Simulation summary

formula, space group, method, remark, result
orthorhombic OsWSi, "Pnma, #62", DFT (r2SCAN), -, unit cell volume 169.6 Å³; number of atoms in the cell 12
rhombohedral HfAl2MgO6, "R32, #155", DFT (PBEsol), -, "unit cell volume (hexagonal axes, Z = 3) 280.3 Å³"
L10 FePd, -, CHGNet 0.3.0 (machine-learned potential), doubtful: it relaxed to a cell whose proportions differ from the given one's by over 8%, unit cell volume (2 atoms) 27.73 Å³
KAuCdS2, P2/c, DFT (r2SCAN), -, unit cell volume 261.9 Å³; number of formula units Z 2
tremolite (Ca2Mg5Si8O24H2), -, DFT (r2SCAN), -, unit cell volume 906.9 Å³; number of formula units Z 2; volume per atom 11.06 Å³
O3-RhNaO2, -, DFT (PBEsol), -, "unit cell volume (hexagonal axes, Z = 3) 128.6 Å³; volume per atom 10.71 Å³"
Cs3LuSb2, Ibam, DFT (r2SCAN), -, unit cell volume 1198 Å³; number of atoms in the cell 24; volume per atom 49.92 Å³
cubic NiRhMnSi, "F-43m, #216", DFT (PBEsol), -, unit cell volume (16 atoms) 194.2 Å³